Simulation summary

With DFT (PBEsol), we obtain for PrRhSi in P4/nmm a density of 7.906 g/cc, a mean nearest-neighbour distance of 2.628 angstrom, a cell parameter a of 4.038 angstrom, a c of 7.004 angstrom and a mean bond length between the Rh site and its 4 nearest neighbours of 2.426 angstrom.

With r2SCAN meta-GGA, we obtain for BaSrLaCa3 in I4/mmm a density of 2.823 g/cc, a mean nearest-neighbour distance of 3.901 angstrom, a cell parameter a of 6.338 angstrom, a c of 28.36 angstrom, a mean nearest-neighbour (NN) distance of strontium for a coordination number of 14 of 4.144 angstrom and a mean nearest-neighbour (NN) distance of lanthanum for a coordination number of 14 of 4.143 angstrom.

With r2SCAN+rVV10, we obtain for Cu2HgSnTe2S2 in C2 a density of 6.33 g/cc, a signed distance to the hull of all other phases (positive above) of 53 meV/atom, a cohesive energy of 3.21 eV atom⁻¹ and a D(E_F) of 0.00 per eV per atom.

Calculations on FeAlBO4 in Pnma with r2SCAN+U yield a density of 4.15 g/cc and a signed distance to the hull of all other phases (positive above) of -10 meV/atom.

With r2SCAN+rVV10, we obtain for Cd4Te3Se in Pmm2 a density of 5.74 g/cc, a signed distance to the hull of all other phases (positive above) of 8 meV/atom and a cohesive energy of 2.50 eV atom⁻¹.

With r2SCAN meta-GGA, we obtain for TiTa2N4 in R-3m a density of 10.93 g/cc, a cohesive energy of 6.90 eV atom⁻¹ and a D(E_F) of 0.21 per eV per atom.

Calculations on Ti2AuAg in Pmma with r2SCAN meta-GGA yield a density of 9.881 g/cc, a mean nearest-neighbour distance of 2.730 angstrom, a cell parameter a of 4.640 angstrom, a b-axis lattice constant of 4.639 angstrom, a c of 6.255 angstrom and a mean bond length between the Ti site and its 14 nearest neighbours of 2.981 angstrom.

With r2SCAN meta-GGA, we obtain for BAsO3 in Pna2_1 a density of 2.62 g/cc, a signed distance to the hull of all other phases (positive above) of 21 meV/atom and a cohesive energy of 5.40 eV atom⁻¹.

Calculations on ZrTiVO6 in Pmn2_1 with r2SCAN+U yield a density of 5.04 g/cc and a signed distance to the hull of all other phases (positive above) of 7 meV/atom.

With r2SCAN meta-GGA, we obtain for Sc2GeTe in R-3m a density of 5.149 g/cc, a mean nearest-neighbour distance of 2.800 angstrom, a cell parameter a of 4.013 angstrom, a c of 20.13 angstrom and a mean bond length between the Te site and its 6 nearest neighbours of 2.997 angstrom.

With r2SCAN+rVV10, we obtain for CoSc6Te5 in C2/m a density of 5.44 g/cc.

With r2SCAN+rVV10, we obtain for Ni3GaTe2 in P63/mmc a density of 8.49 g/cc, a signed distance to the hull of all other phases (positive above) of 87 meV/atom, a cohesive energy of 4.02 eV atom⁻¹ and a D(E_F) of 0.52 per eV per atom.

With revTPSS, we obtain for CsCl-type NiGa a density of 9.03 g/cc and a D(E_F) of 0.41 per eV per atom.

Calculations on CrTiTaO6 in Cmm2 with r2SCAN+U yield a density of 6.48 g/cc and a signed distance to the hull of all other phases (positive above) of 13 meV/atom.

With r2SCAN meta-GGA, we obtain for Cs6ZnTl6Ge6 in Pa-3 a density of 5.13 g/cc, a signed distance to the hull of all other phases (positive above) of 68 meV/atom and a cohesive energy of 2.32 eV atom⁻¹.

With r2SCAN+rVV10, we obtain for AgHg2GaS4 in Pmn21 a density of 6.28 g/cc, a signed distance to the hull of all other phases (positive above) of 23 meV/atom and a cohesive energy of 2.91 eV atom⁻¹.

In the lab, NdTe (Fm-3m) shows a density of 7.4 g/cm³ (cubic, theoretical density). Calculations on NaCl-type neodymium monotelluride with r2SCAN+rVV10 yield a density of 7.12 g/cc, a signed distance to the hull of all other phases (positive above) of -63 meV/atom and a D(E_F) of 0.55 per eV per atom.

Calculations on FeSi3P5 in P1 with r2SCAN+rVV10 yield a density of 3.45 g/cc, a signed distance to the hull of all other phases (positive above) of 64 meV/atom and a cohesive energy of 4.34 eV atom⁻¹.

Calculations on NaLi5Ga7AlSb2Te12 in P1 with r2SCAN meta-GGA yield a density of 4.65 g/cc, a signed distance to the hull of all other phases (positive above) of 28 meV/atom and a cohesive energy of 2.97 eV atom⁻¹.

Calculations on Mg12Pt8Zn5 in R3m with r2SCAN meta-GGA yield a density of 8.53 g/cc, a signed distance to the hull of all other phases (positive above) of 69 meV/atom, a cohesive energy of 3.56 eV atom⁻¹ and a D(E_F) of 0.35 per eV per atom.

In the lab, Cr2N (P-31m) shows a density of 6.51 g/cm³ (X-ray density). In the lab, Cr2N (hexagonal, P-31m) shows a cohesive energy of 4.78 eV per atom (atomization enthalpy at 298 K, thermochemical cycle). With r2SCAN meta-GGA, we obtain for chromium heminitride (Cr2N) in Pbcn a density of 6.26 g/cc, a signed distance to the hull of all other phases (positive above) of 127 meV/atom, a cohesive energy of 4.37 eV atom⁻¹ and a D(E_F) of 0.15 per eV per atom.

With r2SCAN meta-GGA, we obtain for TiVS2 in P-3m1 a density of 4.806 g/cc and a mean nearest-neighbour distance of 2.415 angstrom.

With r2SCAN meta-GGA, we obtain for UZrMo4 in R3m a density of 10.48 g/cc, a signed distance to the hull of all other phases (positive above) of 244 meV/atom, a cohesive energy of 5.43 eV atom⁻¹ and a D(E_F) of 1.11 per eV per atom.

With r2SCAN+rVV10, we obtain for MgTi3N4 in Pm-3m a density of 4.93 g/cc, a signed distance to the hull of all other phases (positive above) of 6 meV/atom, a cohesive energy of 6.31 eV atom⁻¹ and a D(E_F) of 0.24 per eV per atom.